Within DFT (PBEsol), NiAs-type VP [P6₃/mmc] is found to have a unit cell volume (4 atoms) of 51.98 Å³.